Simulation summary

triclinic NiMn2SnO6 (nickel manganese tin oxide) in P1 by r2SCAN+U => electron effective mass for density of states calculations 1.2 m_e, effective conduction band density of states (300 K) 3.4e+19 per cm³, CB1–CB2 separation within the CBM spin channel 1.13 eV, exchange splitting between the conduction band minima of the two spin channels 1.84 eV, effective mass (holes) 2.0 m_e, valence band DOS mass 2.8 m_e
hexagonal MoS2(0001)/Ge(111) stack by r2SCAN+rVV10 with HSE06 band edges => valence band offset Ev(MoS2) − Ev(Ge) -0.451 eV, conduction band offset Ec(MoS2) − Ec(Ge) 0.325 eV